monoclinic CaNpO4 (calcium neptunate) in C2/m, no. 12 by HSE => calculated band gap 2.4 eV
orthorhombic Ru4Si12Tb3 in Cmce, no. 64 by r²SCAN (remark: 4f levels left out) => calculated band gap 0.0 eV